{"formula": "tetragonal AuCu₂Zn", "sg": "I4̄m2, no. 119", "xc": "PET-OMat-S (machine-learned potential)", "V/N [Å^3/atom]": 14.0}
{"formula": "monoclinic Yb₂CuOsO₆", "sg": "C2/m, no. 12", "xc": "r²SCAN+U", "unsigned on-site spin magnetic moment (Yb, w/ SOC) [μ_B]": 0.48, "unsigned on-site spin magnetic moment (Cu, w/ SOC) [μ_B]": 0.55, "unsigned on-site spin magnetic moment (Os, w/ SOC) [μ_B]": 1.18}